DFT results

CsCoUS3 (Cmcm) / r²SCAN+rVV10 / energy above the hull (EAH) 0.0 meV per atom / E_coh per atom 4.96 eV atom⁻¹ / calculated density 5.63 g/cm3 / heat of formation with spin-orbit effects included -1.459 eV atom⁻¹
C9H13NO2S (P2_1) / r²SCAN+rVV10 / energy above the hull (EAH) 155 meV per atom / E_coh per atom 4.59 eV atom⁻¹ / calculated density 1.44 g/cm3
Pb5S2Br6 (C2/m) / r²SCAN+rVV10 / energy above the hull (EAH) 14 meV per atom / E_coh per atom 3.28 eV atom⁻¹ / calculated density 6.50 g/cm3 / heat of formation with spin-orbit effects included -0.830 eV atom⁻¹
Cs2CuHgCl6 (I4/mmm) / r²SCAN+rVV10 / energy above the hull (EAH) 0.0 meV per atom / E_coh per atom 2.94 eV atom⁻¹ / calculated density 4.42 g/cm3 / heat of formation with spin-orbit effects included -1.503 eV atom⁻¹